[DFT-HSE06] monoclinic Mg2Cd4S4TeSe (Cm, no. 8): volume of the unit cell = 640.4 Å³, number of formula units Z = 2
[PET-MAD-S 1.6 (machine-learned potential)] GaF3 (Pm-3m): unit cell volume (4 atoms) = 53.07 Å³
[DFT-r2SCAN] NaLaHf2O6 (R3): conventional cell volume (hexagonal axes, Z = 3) = 400.0 Å³, volume per atom = 13.33 Å³
[PET-OMAD-S (machine-learned potential)] LiNaAl2Se4 (Fmm2): unit-cell volume = 787.9 Å³, number of formula units Z = 4
[DFT-r2SCAN] Rb2NaOsO6 (P4mm): unit cell volume = 163.1 Å³, number of atoms in the cell = 10, volume per atom = 16.31 Å³
[DFT-r2SCAN] K4BeP2 (Fdd2): unit cell volume (Z = 8) = 1755 Å³, volume per atom = 31.34 Å³
[DFT-PBEsol] monoclinic molybdenum sesquisulfide (Mo2S3) (P21/m, no. 11): unit cell volume (Z = 2) = 159.2 Å³, volume per atom = 15.92 Å³
[PET-OMat-S (machine-learned potential)] tetragonal Mn3Co3Ga2 (P-4m2, no. 115): volume of the unit cell = 99.16 Å³, number of atoms in the cell = 8, volume per atom = 12.40 Å³
[r2SCAN-L] D022 vanadium trialuminide (I4/mmm, no. 139): unit cell volume (8 atoms) = 114.6 Å³
[DFT-PBEsol] monoclinic Cs2KLa3TeSe5 (Cm, no. 8): cell volume V (Z = 2) = 841.3 Å³
[MACE-MPA-0 (machine-learned potential)] tetragonal Nb2MnFeIr2Al2 (P-4m2, no. 115): volume of the conventional unit cell (8 atoms) = 114.5 Å³, volume per atom = 14.32 Å³
[DFT-r2SCAN] Hf2Si (I4/mcm): volume of the conventional unit cell = 222.4 Å³, number of atoms in the cell = 12
[DFT-r2SCAN] monoclinic Ca4AlGa3As4O4 (Cm, no. 8): volume of the conventional unit cell (32 atoms) = 600.9 Å³
[r2SCAN+rVV10] orthorhombic Cu2CdGeTe2Se2 (Fmm2, no. 42): unit cell volume = 812.8 Å³, number of atoms in the cell = 32
[GFN1-xTB (tight binding)] GeSi9 (Cm): cell volume (20 atoms) = 443.8 Å³
[HSE06+D3] CdIn2GeN4 (Pmn21): unit cell volume = 222.2 Å³, number of atoms in the cell = 16, volume per atom = 13.89 Å³